According to r2SCAN, ScInN₂ (Pmc2₁, no. 26) has a bulk modulus of 142 GPa.
At the r2SCAN+rVV10 level, Na₂ZnSiO₄ (Pc, no. 7) shows a bulk modulus of 87 GPa.
According to r2SCAN+rVV10, Ba4As2S (I-42d) has a bulk modulus of 35 GPa.
According to r2SCAN, CuZnCr₄Se₈ (F4̄3m, no. 216) has a bulk modulus of 79 GPa.
At the PBEsol level, Y2S2Se (Immm) (on the lattice of Bi2S2Se) shows a bulk modulus of 36 GPa.
At the r2SCAN level, Sr₂RhPdN (P4/mmm, no. 123) shows a bulk modulus of 75 GPa.
At the B3LYP level, ferroelectric LiNbO₃ shows a bulk modulus of 110 GPa. When LiNbO3 (R3c) is measured, the bulk modulus is 112 GPa.
At the r2SCAN+U level, Sr₈CaCu₇F₃₂ (Immm, no. 71) shows a bulk modulus of 71 GPa.